Simulation summary

crystal, symmetry, system, functional, remark, result
PdPt3S4, Fmmm, -, r²SCAN, -, direction-averaged hole mass mh (harmonic mean) 0.484 mₑ; G_VRH 31.89 GPa; aggregate Young's modulus Y (VRH) 88.68 GPa; highest Γ-point phonon frequency of the simulation cell 459.4 1/cm; mixing enthalpy with respect to P42/mmc PtS and P42/mmc PdS -0.964 meV atom⁻¹; Poisson's ratio (Voigt–Reuss–Hill average) 0.391
LiCd2InTe2Se2, Fmm2, -, AM05, -, direction-averaged hole mass mh (harmonic mean) 0.278 mₑ; mixing enthalpy with respect to I-42m LiCd2InTe4 and I-42m LiCd2InSe4 10.67 meV atom⁻¹
MgGeTe2, "R-3m, No. 166", -, PBEsol, doubtful: the gap is so narrow that the bands may be inverted, direction-averaged hole mass mh (harmonic mean) 0.590 mₑ
RbCs3KF5, "Cm, No. 8", -, r²SCAN, doubtful, direction-averaged hole mass mh (harmonic mean) 5.353 mₑ
NaLiZnO2, "P3m1, No. 156", "-3.6% [0001] uniaxial strain, lateral dimensions fixed", LDA, -, direction-averaged hole mass mh (harmonic mean) 1.120 mₑ; ΔE vs. the undeformed cell 6.989 meV atom⁻¹; stress along the uniaxial loading direction (positive for tension) -5.413 GPa
ZrSHCl, "R3m, No. 160", -, LDA, -, direction-averaged hole mass mh (harmonic mean) 0.826 mₑ; G_VRH 33.51 GPa; aggregate Young's modulus Y (VRH) 83.68 GPa; single-crystal elastic constant C11 202.7 GPa; single-crystal elastic constant C12 56.57 GPa
LaGaSeS, "Pm, No. 6", -, PBEsol, -, direction-averaged hole mass mh (harmonic mean) 0.370 mₑ; G_VRH 39.01 GPa; aggregate Young's modulus Y (VRH) 98.22 GPa; Poisson's ratio (Voigt–Reuss–Hill average) 0.259; longitudinal sound velocity vl (polycrystalline) 4.550 km s⁻¹
AgGeP, "R3m, No. 160", -, SOGGA, doubtful: the gap is so narrow that the bands may be inverted, direction-averaged hole mass mh (harmonic mean) 0.264 mₑ
InSiS3, "C2/m, No. 12", -, rVV10, -, direction-averaged hole mass mh (harmonic mean) 1.156 mₑ; G_VRH 16.23 GPa; aggregate Young's modulus Y (VRH) 41.16 GPa; Poisson's ratio (Voigt–Reuss–Hill average) 0.268
Al4PAsSb2, "Cm, No. 8", "+3% [001] uniaxial strain, lateral dimensions fixed", r²SCAN, doubtful, direction-averaged hole mass mh (harmonic mean) 0.241 mₑ
C8H18N2Te4, "C2/m, No. 12", -, TASK, doubtful, direction-averaged hole mass mh (harmonic mean) 2.010 mₑ
MgInAlSeS3, "P1, No. 1", -, r²SCAN, doubtful, direction-averaged hole mass mh (harmonic mean) 1.305 mₑ
TiPt2O6, "P-31m, No. 162", -, r²SCAN, -, direction-averaged hole mass mh (harmonic mean) 1.547 mₑ
Ba2BiNbO6, "C2/m, No. 12", -, r²SCAN, doubtful, direction-averaged hole mass mh (harmonic mean) 0.392 mₑ
NaIrSe2, "R-3m, No. 166", -, HLE17, -, direction-averaged hole mass mh (harmonic mean) 1.244 mₑ
monoclinic ZrO2, P21/c, "-4.5% uniaxial strain along [001], other dimensions held", r²SCAN, doubtful, direction-averaged hole mass mh (harmonic mean) 1.757 mₑ